Within GGA-PBEsol, SrPt₂Cu₃ in P6/mmm, #191 is found to have a cell volume of 99.23 Å³ and a number of formula units Z of 1.
Within r²SCAN+D3(BJ)-ATM, MgAg2GeSe4 in I-4 is found to have a cell volume (Z = 2) of 408.0 Å³.